Calculated properties

[MACE-MPA-0 (machine-learned potential)] zirconium germanide (Zr2Ge) (space group No. 140): conventional cell volume (12 atoms) = 241.8 Å³
[GGA-PBEsol] Nb2Ni5Al intermetallic (space group No. 47): conventional cell volume (8 atoms) = 101.2 Å³, volume per atom = 12.65 Å³
[SevenNet-l3i5+D3(BJ) (machine-learned potential)] indium aluminum oxide (InAlO3) (space group No. 36): conventional cell volume = 246.9 Å³, number of formula units Z = 4
[PET-OMat-S (machine-learned potential)] Hf6Sb2As (space group P-62m): conventional cell volume (Z = 1) = 190.0 Å³